NiCr7 [Im-3m]
functional: DFT-r2SCAN
remark: doubtful
density of states within about 0.2 eV of the Fermi level: 0.496 states/eV per atom
spin polarisation near the Fermi level: 83.44 %
largest spin moment on one atom: 2.659 μB

InZr6Sc [P4/mmm]
functional: DFT-r2SCAN
resistivity times mean free path along worst axis: 28.6 ×10⁻¹⁶ Ω m²

Sn2SrSe3 [Immm]
functional: r2SCAN+rVV10
density: 5.50 g/cm³

Ga2Sr2Ba [Cmc21]
functional: r2SCAN+rVV10
energy of formation: -0.37 eV per atom